First-principles data

DD-r²SCANH with spin-orbit coupling run on Cd3O(OH)4 in P-3m1 finished: Eg^dir − Eg (DD-r2SCANH) = 0.00 eV
r²SCAN run on FeAsP in Pmn2_1 finished: convex hull distance ΔE_hull = 31 meV atom⁻¹, cohesive energy per atom = 3.91 eV atom⁻¹, ρ = 6.50 g/cm^3
GGA-PBEsol run on Sb3AsS6, Se_S (site 4 of 6) in a sheet, 1 in 18 finished: energy of substitution = 0.14 eV
r²SCAN run on In2AlF6 in C2/m (remark: doubtful: the result may have an error that comes from the set-up or the analysis) finished: reflectance at 589 nm = 10.46 %, index of refraction n for 589 nm light = 0.523, 589 nm extinction coefficient = 0.129
r²SCAN run on Eu3Au in Pnma finished: saturation magnetisation μ_0M_s = 1.93 T, spin polarisation P(EF) = 53 %
r²SCAN run on Ta8Nb21 in I4/m finished: Bader volume averaged over Ta sites = 18.9 Å3, Bader volume averaged over Nb sites = 17.7 Å3
HSE run on YCuOSe in P4/nmm, Mg on Y's site finished: transition level ε(0/-) measured from the VBM = 0.04 eV, transition level ε(0/-) measured down from the CBM = 2.39 eV
r²SCAN with HSE06 band edges run on Zr2Pt2GaBi in I-42d, V_Ga, in the growth that favours it most (remark: further charges may be stable) finished: defect formation energy at the valence band maximum (q = 0) = 3.17 eV, defect formation energy at the valence band maximum (q = -1) = 3.89 eV, defect formation energy at the valence band maximum (q = -2) = 4.70 eV, defect formation energy at the valence band maximum (q = -3) = 5.66 eV